DFT results

According to HSE06, antifluorite Rb2Te (space group Fm-3m) (uniaxial strain ε = -2% along [001]) has a computed band gap of 2.6 eV. Experimentally, unstrained Rb2Te (phase not stated) has a band gap of 3.3 eV.

According to r2SCAN, SnTe2 (space group P-3m1) has a density of 6.03 g/cm³, an energy above competing phases of 46 meV/atom, a cohesive energy of 2.73 eV/atom and a states at Fermi level of 0.29 per eV per atom.

According to PBEsol, Nb3Sb (space group Pm-3n) has a resistivity at 300 K of a square wire 8 nm wide of 95.1 μΩ cm.

At the r²SCAN+rVV10 level, CaCu2P2 (space group I4/mmm) shows a field gradient Vzz at Cu of -0.50 10²¹ V/m², an asymmetry η of the gradient at Cu of 0.00, a quadrupole resonance frequency of ⁶³Cu of 1.34 MHz and a quadrupole coupling of ⁶³Cu of 2.68 MHz.

At the r2SCAN level, Ga3Ni2RhY3 (space group P-62m) (without spin polarization) shows a density of 7.08 g/cm³, a cohesive energy of 4.66 eV/atom and a states at Fermi level of 0.817 per eV per atom.

According to r2SCAN, hexagonal La2O2S (space group P-3m1) has a density of 5.68 g/cm³. In the lab, it shows a density of 5.73 g/cm³.

According to PBEsol, TeZn has a longitudinal speed of sound in a polycrystal of 3.811 km/s, a transverse speed of sound in a polycrystal of 2.059 km/s and an elastic Debye temperature of 225.4 K. In experiments on TeZn (F-43m), the longitudinal speed of sound is 3.8 km/s (298 K) and the Debye temperature is 225 K (cubic, single crystal).

At the rev-vdW-DF2 level, AsB2N (space group P-4m2) (P = 9 GPa) (remark: doubtful: the gap is so narrow that the bands may be crossed or inverted) shows a computed band gap of 0.0 eV.

At the r2SCAN level, AsBi4KNi3 (space group P6/mmm) shows a computed band gap of 0.0 eV.

According to r2SCAN, CoO6RuSr2 (space group I4/m) has a density of 5.99 g/cm³, an energy above competing phases of 12 meV/atom and a cohesive energy of 5.24 eV/atom.

At the HSE06@PBE level, tetragonal BaO2 (space group I4/mmm) (+4.5% shear strain between [110] and [001]) shows a computed band gap of 3.9 eV.

According to PBEsol, AlAsGa2P2 (space group I-4m2) has a lowest optical phonon at the zone centre (negative if imaginary) of 80.62 cm⁻¹, a mean lattice thermal conductivity at 300 K of 27.71 W/(m K), a lattice thermal conductivity across the c axis at 300 K of 31.03 W/(m K), a mean lattice thermal conductivity at 300 K with a single isotope of each element of 28.16 W/(m K), a mean electronic relative permittivity of 10.73 and a long-wavelength refractive index (mean over directions) of 3.276.

According to r²SCAN+D3(BJ), a 2D sheet of Cd2Cl6Mg (space group P-31m) (N = 3 layers) has a cleavage energy of 0.2 J/m2.

At the r2SCAN level, AuKS2 (space group P4/mbm) shows a volume of 25 Å³/atom.

According to PBEsol, As2BGa (space group P-4m2) (remark: doubtful) has a mean electronic relative permittivity of 13.32 and a long-wavelength refractive index (mean over directions) of 3.650.

According to vdW-DF-cx, ordered WSe1.5Te0.5 (space group C2/m) (remark: doubtful: it includes the strain energy of another functional's geometry) has an energy of formation of -0.4 eV/atom.

At the SevenNet-l3i5 (machine-learned potential) level, Al2CoNi2Ti(010) surface (space group Amm2) (8.3 Å slab) shows a surface energy of 1.6 J/m2.

At the HSE06 level, Be3Se4Zn (space group P-43m) shows a computed least direct gap of 3.54 eV.

At the linear response in PBEsol level, ordered Ga0.5Al0.5 (space group P6_3/mmc) shows an electron-phonon coupling λ of 0.75.

At the r²SCAN, harmonic level, H2InLu2 (space group I4/mmm) (element: In) shows a root-mean-square displacement of In along one axis at 298 K by r2SCAN of 0.091 Å.

At the r2SCAN level, BLiPt3(11-20) surface (space group P-62m) shows a surface energy of 1.2 J/m2.

According to PBE0, Al2AsP (space group P-4m2) has a computed band gap of 2.6 eV.

According to PBE, NbPtP (space group P-6m2) has a volume of 16 Å³/atom.

According to PBEsol, Au2CsK2 (space group I4/mmm) has an energy of formation of -0.1 eV/atom.

According to PBEsol+DMFT at 600 K, Mn3O4 (space group Cmcm) (double counting: following, kelvin: 600) has a magnetic ions' share of the states at the poorer edge of the gap by DMFT, taken as 0 if there is no gap or a wide band sets it of 67 % and a mean lasting moment of the Mn atoms by DMFT of 4.2 μB.

According to PBEsol, ordered W0.5Mo0.5 (space group Pmm2) (+2.4% strain along [010], no Poisson relaxation) has a density of states within about 0.2 eV of the Fermi level of 0.544 states/eV per atom and a uniaxial stress, positive in tension of 10.85 GPa.

According to r²SCAN+rVV10, half-Heusler PtSbY has an energy of formation of -1.3 eV/atom.

According to r2SCAN, As3Ca2CoMn2 (space group Cmcm) has a largest atomic moment of 4.03 μB, a magnetisation of 0.00 T, a size of the spin polarisation at Fermi level of 0.0 % and a lead of parallel spins over the best other order of -316 meV per magnetic atom.

According to r2SCAN, NSeU (space group R-3m) (remark: the magnetic order is undecided) has a largest atomic moment of 1.01 μB, a magnetisation of 0.00 T, a size of the spin polarisation at Fermi level of 0.0 % and a lead of parallel spins over the best other order of 0.0 meV per magnetic atom.

According to r2SCAN, AuLuPd2 (space group I-4m2) has a volume of 17 Å³/atom.

According to r2SCAN, AlCa2Ir2 (space group C2/c) has an energy of formation of -0.7 eV/atom.

At the rev-vdW-DF2 level, Sr2H2BrCl (space group P4mm) shows an energy of mixing from SrHCl and SrHBr in the P4/nmm structure of 7.011 meV/atom.